DFT results

tetragonal Mn3AsPo2 (space group I4/mmm, No. 139)
functional: r2SCAN+rVV10
mass density: 6.48 g/cm3
energy above the lowest-energy combination of other phases: 70 meV per atom
atomisation energy per atom: 3.36 eV/atom

glassy gallium tin indium oxide (Sn/(Ga+Sn+In) = 0.33, In/(Ga+Sn+In) = 0.29)
functional: r2SCAN+rVV10
remark: a learned potential made the glass
ρ: 6.22 g/cm3